[r2SCAN] Ti6SnSb (space group Amm2): magnetization M = 0.00 Bohr magnetons per atom
[r2SCAN] Al1 Hf1 Ti4 (space group Cmmm, #65): average volume of hafnium atoms by Bader partitioning = 21.6 Å^3, average volume of titanium atoms by Bader partitioning = 15.5 Å^3, average volume of aluminum atoms by Bader partitioning = 22.0 Å^3
[r2SCAN+rVV10] Br6 Cd1 Hg1 Na2 (space group R3, #146): energy above the hull (EAH) = 45 meV per atom, E_coh = 2.47 eV per atom, mass density = 4.88 g/cm³, ΔEf with SOC = -1.146 eV per atom
[r2SCAN+rVV10 with HSE06 band edges] Pnma Pd3B(001) on Fm-3m CaS(100) (remark: this method failed a lab check: a barrier's change between two metals on one substrate): n-SBH = 1.18 eV, p-SBH = 2.21 eV
[PET-OMat-S (machine-learned potential)] Ag2 Au1 Ga4 Sr1 (space group I4/mmm, #139), under uniaxial strain of +2.4% in the [001] direction (remark: doubtful: it relaxed to a cell whose proportions differ from the given one's by over 8%): atomic volume = 21.9 A^3/atom
[CHGNet 0.3.0 (machine-learned potential)] C4 Hf1 Mo1 Ti2 (space group C2/m, #12), +1.5% biaxial strain parallel to (001): atomic volume = 10.9 A^3/atom
[r2SCAN] HfZrP2 (space group P63mc): interband imaginary permittivity ε″ at 3 eV = 9.2, interband imaginary permittivity ε″ at 5 eV = 9.8
[r2SCAN+rVV10] Ca1 Cs2 Hg2 Se4 (space group C2/m, #12): effective mass of holes in the b direction = 0.72 m₀, effective mass of holes at 15° to the a-axis = 1.3 m₀, hole effective mass at 15° from the normal to the ab plane = 1.9 m₀
[r2SCAN] Rh2 Ru3 Sc6 (space group Immm, #71): formation energy per atom = -0.70 eV per atom
[r2SCAN] As3 Y1 Zr2 (space group Immm, #71): elastic modulus c44 = 42.3 GPa, elastic modulus c55 = 117 GPa, elastic modulus c66 = 44.5 GPa
[r2SCAN] B2 CoGa (space group Pm-3m, #221): Re εr at 633 nm wavelength = 2.0, ε2 at 633 nm = 17
[r2SCAN+rVV10] S6 Sn1 Te2 (space group C2/m, #12): average volume of tin atoms by Bader partitioning = 14.6 Å^3, average volume of tellurium atoms by Bader partitioning = 19.9 Å^3, average volume of sulfur atoms by Bader partitioning = 27.4 Å^3